When orthorhombic Y$_{2}$Mn$_{3}$Ge$_{4}$ [Cmce] is calculated with r²SCAN, the net magnetic moment is 0.38 μB per atom.
We ran LDA (VWN) on tetragonal Fe$_{3}$B$_{2}$ [P4/mbm] (at 6 GPa) and found that its net magnetic moment is 0.90 μB per atom.
We ran LAK on rutile nickel fluoride (remark: in its own antiferromagnetic order) and found that its net magnetic moment is 0.00 μB per atom.
We ran r²SCAN on orthorhombic SrTiO [Ibam] and found that its net magnetic moment is 0.00 μB per atom.